Calculated properties

tetragonal Ti2Fe4GaAl (space group P4/mmm, No. 123)
functional: r2SCAN meta-GGA
EFG V_zz (Al): 0.35 ×10²¹ V/m²
asymmetry parameter η of the Al EFG tensor: 0.99
size of the Al NMR quadrupolar coupling C_Q: 1.25 MHz
highest Al NQR frequency: 0.332 MHz

tetragonal SnO, point defect V_{O}
functional: r2SCAN meta-GGA
E(2+/0) - E_VBM: 0.05 eV